Simulation summary

rhombohedral holmium oxide fluoride by r²SCAN → compression modulus 157 GPa
tetragonal CaInBi$_2$ (space group P4/mmm) by r2SCAN+rVV10 → Fermi-level DOS projected onto Ca 3d orbitals (per eV per Ca atom) 0.23, Fermi-level DOS projected onto In 5s orbitals (per eV per In atom) 0.14, Fermi-level DOS projected onto In 5p orbitals (per eV per In atom) 0.21, Fermi-level DOS projected onto Bi 6s orbitals (per eV per Bi atom) 0.030, Fermi-level DOS projected onto Bi 6p orbitals (per eV per Bi atom) 0.44
lead selenide (100)/YCuS$_2$(100) interface by r2SCAN+rVV10 → work of separation 0.40 J m-2, shortest interatomic distance across the interface 2.89 Å, interface dipole barrier -0.63 eV
monoclinic Cu$_3$Au$_2$Sn (space group C2/m) by PET-OMAD-S (machine-learned potential) → lowest zone-centre optic mode frequency (negative when imaginary) 72.47 cm^-1
La2CoRu2 (space group Immm) by r²SCAN → magnetic moment at the La site -0.07 μ_B, magnetic moment at the Co site 2.05 μ_B, magnetic moment at the Ru site 0.60 μ_B
trigonal Mg$_2$Hg$_2$S$_3$Se (space group P3m1) by PBEsol+D3 → hole effective mass (harmonic mean over directions) 0.263 m_e
tetragonal LuBi$_2$O$_4$Br (space group P4/mmm) by r2SCAN + spin-orbit coupling → spin-splitting energy ΔE (VB) 0.00 meV, α (VB spin splitting) 0.00 eV Å, CB spin splitting 0.00 meV, spin-splitting parameter α of the conduction band 0.00 eV Å
Ba4AgAuO6 (space group Cmcm), O vacancy, site 8f at 0 0.27 0.61 by r2SCAN with HSE06 band edges (remark: further charges may be stable) → (+/0) donor level above the valence band 1.08 eV, (+/0) donor level below the conduction band 1.98 eV